compound	symmetry	case	functional	remark	result	experiment
Mg6ZrO8	Fm-3m	magnesium vacancy (V(Mg))	r2SCAN with HSE06 band edges	The perfect crystal gains by a distortion that a defect or a carrier set off in another calculation, so it is probably unstable at 0 K, and these numbers are for the undistorted form	emission width at 300 K (electron capture at charge -1) 0.74 eV	-
YbSnBr4	P2/m	-	HSE06	-	computed band gap 2.20 eV	-
Pd2ZnAl2	P4/mbm	-	r²SCAN	-	quadrupole coupling size (Zn) 25.2 MHz; highest NQR line (Zn) 7.56 MHz; field gradient Vzz (Al) 1.98 ×10²¹ V/m²; field gradient's asymmetry (Al) 0.85; quadrupole coupling size (Al) 7.01 MHz; highest NQR line (Al) 1.90 MHz	-
RbCaBr2Cl	P4/mbm	-	r2SCAN+rVV10	-	energy above hull 23 meV/atom; cohesive energy 3.80 eV/atom; density 3.20 g/cm³	-
antifluorite Rb2Se	-	-	r2SCAN+rVV10	-	formation energy -1.26 eV per atom	-
IrPd5Zn6	Cmmm	-	r²SCAN	-	mean Bader basin volume (Ir) 18.9 Å³; mean Bader basin volume (Pd) 16.4 Å³; mean Bader basin volume (Zn) 10.8 Å³	-
K4B2O5	C2/c	-	r²SCAN	-	energy above hull 0.0 meV/atom; cohesive energy 4.97 eV/atom; density 2.56 g/cm³	-
wurtzite ZnSe	P63mc	-	r²SCAN	-	mean electronic relative permittivity 6.307; long-wavelength refractive index (mean over directions) 2.511	ZnSe (F-43m): electronic permittivity 5.8; ZnSe (phase not stated): refractive index 2.39 (single crystal, at 10600 nm, cubic)
AlN	-	silicon–oxygen complex (Si(Al)–O(N))	HSE06	-	binding energy (positive if they attract) (Fermi level at the valence band's top) -1.11 eV; binding energy (positive if they attract) (Fermi level at mid-gap) -1.11 eV; binding energy (positive if they attract) (Fermi level at the conduction band's bottom) 1.44 eV; binding energy (positive if they attract) (between neutral defects) 2.16 eV	-
2H-WSe2	-	sodium interstitial defect (Na(i)), in the growth that favours it most	r2SCAN+rVV10 with HSE06 band edges	-	formation energy with Fermi level at valence band top (charge +1) 0.62 eV; formation energy with Fermi level at valence band top (charge 0) 2.07 eV	-
Nb2SC MAX phase	-	-	GGA-PBEsol	-	formation energy -0.94 eV per atom	-
Hf2CrMn2Fe	C2/m	-	r²SCAN	doubtful	mean distance from the Hf site to its 16 nearest neighbours 2.996 Å	-
CaF2	Fm-3m	Hf migration by the interstitial mechanism, fluorite-type, charge +2, unpaired electrons: 2	HSE06	-	migration barrier (in all three dimensions) 2.76 eV	-
YAg2GaS4	P1	-	r²SCAN	-	computed least direct gap 1.15 eV	-
Mg2SbH	P21/m	-	r²SCAN	-	electron effective mass 0.35 electron masses	-
SrAg2AlSi	Imm2	-	r²SCAN	-	states at the Fermi level 0.39 per eV per atom	-
MgZn2P2	P-3m1	-	r²SCAN	-	static dielectric constant 25.5	-
ZrAu6In	Pmm2	-	r²SCAN	-	computed band gap 0.00 eV	-
La2MoO5	I4/m	-	r2SCAN+U	-	magnetic moment 0.00 μB per atom	-
TlPrMo2O8	Pbcn	-	r²SCAN	-	nearest neighbours (Mo–O) 1.73 Å; nearest neighbours (Pr–O) 2.40 Å; nearest neighbours (Tl–O) 2.81 Å	-
Hf3ZrN2	Pm	-	r²SCAN	-	formation energy -1.38 eV per atom	-
RbScGeTe3	P2_1/m	-	r2SCAN+rVV10	-	electron density of states mass 1.3 m_e; effective density of conduction states at 300 K 3.9e+19 per cm³; distance to the next conduction band 0.24 eV; hole mass 1.2 m_e; hole density of states mass 3.2 m_e; effective density of valence states at 300 K 1.4e+20 per cm³	-
Cs2FeBrF6	I4/mmm	+2.4% uniaxial strain along [110]	HSE06	-	computed band gap 3.23 eV	-
Y2CuAuO4	P-6m2	at 600 K	r²SCAN	-	median free path (heat carriers) 29 nm; median speed (heat carriers) 2.8 km/s; median lifetime (heat carriers) 10 ps	-